At the hybrid DFT (HSE06) level, monoclinic C4H12AgNSe5 (space group No. 9) shows a theoretical lowest direct bandgap of 1.96 eV and a bandgap calculated with spin–orbit coupling (SOC) of 1.94 eV. At the r2SCANh level, half-Heusler TiPtSn shows a theoretical lowest direct bandgap of 2.23 eV.